formula	symmetry	functional	result
LaZnAsN	R3m	r2SCAN	mean Bader charge (La) 1.85 e; mean Bader charge (Zn) 0.61 e; mean Bader charge (As) -0.86 e; mean Bader charge (N) -1.59 e
Ba₂CaPt₇Al₂	R3̄m, No. 166	r2SCAN	mean Bader charge (Ba) 1.24 e; mean Bader charge (Ca) 1.47 e; mean Bader charge (Pt) -1.17 e; mean Bader charge (Al) 2.11 e
Au₈Al₃	R3̄c, No. 167	r2SCAN	mean Bader charge (Au) -0.72 e; mean Bader charge (Al) 1.93 e
TiCr₂Mn	F4̄3m, No. 216	r2SCAN	mean Bader charge (Ti) 1.08 e; mean Bader charge (Cr) -0.14 e; mean Bader charge (Mn) -0.79 e
La2NiPt6Ge	C2/m	r2SCAN	mean Bader charge (La) 1.77 e; mean Bader charge (Ni) 0.14 e; mean Bader charge (Pt) -0.71 e; mean Bader charge (Ge) 0.57 e
La₈CoNi₂Rh	P2/m, No. 10	r2SCAN	mean Bader charge (La) 0.93 e; mean Bader charge (Co) -1.79 e; mean Bader charge (Ni) -1.77 e; mean Bader charge (Rh) -2.07 e
strontium metaniobate	Pbam, No. 55	r2SCAN	mean Bader charge (Sr) 1.70 e; mean Bader charge (Nb) 2.86 e; mean Bader charge (O) -1.24 e
BaPt₂Al₃	Cmcm, No. 63	r2SCAN	mean Bader charge (Ba) 1.13 e; mean Bader charge (Pt) -2.79 e; mean Bader charge (Al) 1.48 e
HfPt2Cu	I4/mmm	r2SCAN	mean Bader charge (Hf) 1.91 e; mean Bader charge (Pt) -0.98 e; mean Bader charge (Cu) 0.05 e
RhPd₃Cu₁₂	P4/mmm, No. 123	r2SCAN	mean Bader charge (Rh) -0.39 e; mean Bader charge (Pd) -0.40 e; mean Bader charge (Cu) 0.13 e
NiPt2	Pnma	r2SCAN	mean Bader charge (Ni) 0.53 e; mean Bader charge (Pt) -0.26 e
Ca₂PtIn	Amm2, No. 38	r2SCAN	mean Bader charge (Ca) 1.36 e; mean Bader charge (Pt) -1.87 e; mean Bader charge (In) -0.86 e
Ca₆In₅Bi	Cmmm, No. 65	r2SCAN	mean Bader charge (Ca) 1.32 e; mean Bader charge (In) -1.25 e; mean Bader charge (Bi) -1.65 e
uranium diantimonide	P4/nmm, No. 129	r2SCAN+rVV10	mean Bader charge (U) 1.47 e; mean Bader charge (Sb) -0.73 e
HfCrCo4	F-43m	r2SCAN	mean Bader charge (Hf) 1.53 e; mean Bader charge (Cr) 0.52 e; mean Bader charge (Co) -0.51 e
Ca₂Mg₃Ir₂	C2/m, No. 12	r2SCAN	mean Bader charge (Ca) 1.31 e; mean Bader charge (Mg) 1.29 e; mean Bader charge (Ir) -3.25 e
Dy5Pd2In4	Pbam	r2SCAN	mean Bader charge (Dy) 1.41 e; mean Bader charge (Pd) -1.53 e; mean Bader charge (In) -1.00 e
Mg₃WN₄	Pmn2₁, No. 31	r2SCAN	mean Bader charge (Mg) 1.71 e; mean Bader charge (W) 2.48 e; mean Bader charge (N) -1.90 e
Ti₆Ga₅Al	C2/m, No. 12	r2SCAN	mean Bader charge (Ti) 0.92 e; mean Bader charge (Ga) -1.06 e; mean Bader charge (Al) -0.21 e
Ca₄MnFe₃O₁₀	P2₁/c, No. 14	r2SCAN+U	mean Bader charge (Ca) 1.59 e; mean Bader charge (Mn) 1.81 e; mean Bader charge (Fe) 1.79 e; mean Bader charge (O) -1.36 e
K₃NpSb₂Se₆	C2/m, No. 12	r2SCAN+rVV10	mean Bader charge (K) 0.79 e; mean Bader charge (Np) 1.79 e; mean Bader charge (Sb) 1.07 e; mean Bader charge (Se) -1.05 e
zinc antimonate	P3̄1m, No. 162	r2SCAN	mean Bader charge (Zn) 1.46 e; mean Bader charge (Sb) 3.05 e; mean Bader charge (O) -1.26 e
Hf₃AuC	Cmcm, No. 63	r2SCAN	mean Bader charge (Hf) 1.53 e; mean Bader charge (Au) -2.24 e; mean Bader charge (C) -2.34 e
Sc₄SeS₂	R3̄m, No. 166	r2SCAN	mean Bader charge (Sc) 1.23 e; mean Bader charge (Se) -1.44 e; mean Bader charge (S) -1.74 e